r2SCAN predicts that Al3PtTa2 (R-3m) has a resistivity from phonons at 300 K (in the basal plane) of 20.33 μΩ cm, a resistivity from phonons at 300 K (along c) of 15.70 μΩ cm, an electron-phonon coupling constant λ of 0.249 and an electrons' mean free path at 300 K of 9.135 nm.